Cu(001) on PbWO4(001) (scheelite structure) / r²SCAN+rVV10 with HSE06 band edges / Schottky barrier to the conduction band: 1.48 eV
Fm-3m NbN(100) on F-43m TiPtSn(100) / r²SCAN+rVV10 with HSE06 band edges (remark: this method failed a lab check: a barrier's change between two metals on one substrate) / Schottky barrier to the conduction band: 0.64 eV / Schottky barrier to the valence band: 0.57 eV
I4/mmm tungsten disilicide (101)/F-43m ScNiSb (110) interface / r²SCAN+rVV10 with HSE06 band edges (remark: this method failed a lab check: a barrier's change between two metals on one substrate) / Schottky barrier to the conduction band: 0.18 eV / Schottky barrier to the valence band: 0.18 eV
interface between tungsten and c-BN (001) / r²SCAN with HSE06 band edges (remark: this method failed its lab check) / Schottky barrier to the conduction band: 3.20 eV / Schottky barrier to the valence band: 2.58 eV
a-Y<sub>0.6</sub>Al<sub>0.4</sub>O<sub>1.09</sub>N<sub>0.27</sub> on top of gallium nitride / r²SCAN with hybrid band edges (remark: a learned potential made the glass; this method failed a lab check: barrier for electrons) / electron injection barrier: 1.334 eV
chromium (110) on a Hf-terminated strontium hafnate (010) substrate / r²SCAN+rVV10 with HSE06 band edges / Schottky barrier to the conduction band: 1.90 eV
1L WSi<sub>2</sub>N<sub>4</sub>/indium (001) interface / r²SCAN+rVV10 with HSE06 band edges (remark: this method failed a lab check: a barrier's change between two contacts, against spectra) / Schottky barrier to the conduction band: 0.889 eV / Schottky barrier to the valence band: 1.806 eV
palladium (111) on a brookite-structured titanium dioxide (110) substrate / r²SCAN+rVV10 with HSE06 band edges / Schottky barrier to the conduction band: 0.806 eV [expt.: Pd on TiO2: Schottky barrier for electrons 0.67 eV (initial value in air, before hydrogen exposure)]
P4/mmm titanium aluminide (001)/P4<sub>2</sub>/mnm germanium dioxide (110) interface, fit 4 / r²SCAN+rVV10 with HSE06 band edges (remark: this method failed a lab check: a barrier's change between two metals on one substrate) / Schottky barrier to the conduction band: -0.0793 eV / Schottky barrier to the valence band: 3.83 eV
C2/m CuAl (001)/R-3m RbTbS<sub>2</sub> (10-14) interface / r²SCAN+rVV10 with HSE06 band edges (remark: this method failed a lab check: a barrier's change between two metals on one substrate; 4f levels left out) / Schottky barrier to the conduction band: 0.893 eV / Schottky barrier to the valence band: 2.23 eV
Immm V3B4(001) on P21/c As2Se3(010) / r²SCAN+rVV10 with HSE06 band edges (remark: this method failed a lab check: a barrier's change between two metals on one substrate) / Schottky barrier to the conduction band: 1.15 eV / Schottky barrier to the valence band: 0.81 eV
1L zirconium nitride chloride/gold (111) interface / r²SCAN+rVV10 with HSE06 band edges (remark: this method failed a lab check: a barrier's change between two contacts, against spectra) / Schottky barrier to the conduction band: 0.318 eV / Schottky barrier to the valence band: 2.564 eV
Zr2Ga on AlGaN2(10-10) / r²SCAN with HSE06 band edges (remark: this method failed its lab check) / Schottky barrier to the conduction band: 1.51 eV / Schottky barrier to the valence band: 2.67 eV
Fm-3m titanium nitride (100)/C2/m lutetium pyrosilicate (010) interface / r²SCAN+rVV10 with HSE06 band edges (remark: this method failed a lab check: a barrier's change between two metals on one substrate) / Schottky barrier to the conduction band: 2.42 eV / Schottky barrier to the valence band: 4.31 eV
P6<sub>3</sub>mc molybdenum mononitride (11-20)/R-3 La<sub>4</sub>Ti<sub>3</sub>O<sub>12</sub> (0001) interface / r²SCAN+rVV10 with HSE06 band edges (remark: this method failed a lab check: a barrier's change between two metals on one substrate) / Schottky barrier to the conduction band: 0.51 eV / Schottky barrier to the valence band: 3.98 eV
interface between tungsten disilicide and silicon (111), with segregated Ga / r²SCAN with HSE06 band edges (remark: this method failed its lab check) / Schottky barrier to the conduction band: 0.65 eV / Schottky barrier to the valence band: 0.47 eV
ScCu2Ga on Ga2AsP(110) / r²SCAN with HSE06 band edges (remark: this method failed its lab check) / Schottky barrier to the conduction band: 0.79 eV / Schottky barrier to the valence band: 1.02 eV
YIr2 on 3C-SiC(110) / r²SCAN with HSE06 band edges (remark: this method failed its lab check) / Schottky barrier to the conduction band: 0.59 eV / Schottky barrier to the valence band: 1.63 eV
cobalt (0001) on a Sn-terminated calcium stannate (010) substrate / r²SCAN+rVV10 with HSE06 band edges / Schottky barrier to the conduction band: 1.23 eV
interface between PdSn<sub>3</sub> and 3C-SiC (001) / r²SCAN with HSE06 band edges (remark: this method failed its lab check) / Schottky barrier to the conduction band: 0.68 eV / Schottky barrier to the valence band: 1.54 eV
NiGe on GaAs(110) / r²SCAN with HSE06 band edges (remark: this method failed a lab check: a barrier's change between two contacts on one III–V crystal; this method failed a lab check: a barrier's change between two nitrides or other such compounds on Si or Ge) / Schottky barrier to the conduction band: 0.67 eV / Schottky barrier to the valence band: 0.56 eV
P63/mmc Co(0001) on Pm-3m SrZrO3(100) / r²SCAN+rVV10 with HSE06 band edges (remark: this method failed a lab check: a barrier's change between two metals on one substrate) / Schottky barrier to the conduction band: 2.13 eV / Schottky barrier to the valence band: 2.72 eV
interface between aluminum and InGaP<sub>2</sub> (001) / r²SCAN with HSE06 band edges (remark: this method failed a lab check: a barrier's change between two contacts on one III–V crystal; this method failed a lab check: a barrier's change between two nitrides or other such compounds on Si or Ge) / Schottky barrier to the conduction band: 0.84 eV / Schottky barrier to the valence band: 0.89 eV
interface between niobium and aluminum antimonide (001) / r²SCAN with HSE06 band edges (remark: this method failed a lab check: a barrier's change between two contacts on one III–V crystal; this method failed a lab check: a barrier's change between two nitrides or other such compounds on Si or Ge) / Schottky barrier to the conduction band: 0.93 eV
interface between lanthanum and indium phosphide (001) / r²SCAN with HSE06 band edges (remark: this method failed a lab check: a barrier's change between two contacts on one III–V crystal; this method failed a lab check: a barrier's change between two nitrides or other such compounds on Si or Ge) / Schottky barrier to the conduction band: -0.06 eV / Schottky barrier to the valence band: 1.39 eV
interface between scandium antimonide and β-Ga<sub>2</sub>O<sub>3</sub> (100) / r²SCAN with HSE06 band edges (remark: this method failed its lab check) / Schottky barrier to the conduction band: 0.03 eV / Schottky barrier to the valence band: 4.16 eV
AuCu3 on 6H-SiC(0001) / r²SCAN with HSE06 band edges (remark: this method failed its lab check) / Schottky barrier to the conduction band: 1.34 eV / Schottky barrier to the valence band: 1.57 eV
P-3m1 SiTe2(0001) on C2/m In2Ge2O7(010) / r²SCAN+rVV10 with HSE06 band edges (remark: this method failed a lab check: a barrier's change between two metals on one substrate) / Schottky barrier to the conduction band: 1.34 eV / Schottky barrier to the valence band: 2.54 eV
Im-3m Ta(110) on Cmc21 Mg2PN3(100) / r²SCAN+rVV10 with HSE06 band edges (remark: this method failed a lab check: a barrier's change between two metals on one substrate) / Schottky barrier to the conduction band: 2.42 eV / Schottky barrier to the valence band: 2.73 eV
CuAu (101) on a magnesium oxide (001) substrate / r²SCAN+rVV10 with HSE06 band edges / Schottky barrier to the conduction band: 4.21 eV
IrSi on SiGe(110) / r²SCAN with HSE06 band edges / Schottky barrier to the conduction band: 0.78 eV / Schottky barrier to the valence band: 0.25 eV
Im-3m tungsten (110)/Ia-3 lanthanum oxide (110) interface / r²SCAN+rVV10 with HSE06 band edges (remark: this method failed a lab check: a barrier's change between two metals on one substrate) / Schottky barrier to the conduction band: 1.11 eV / Schottky barrier to the valence band: 3.80 eV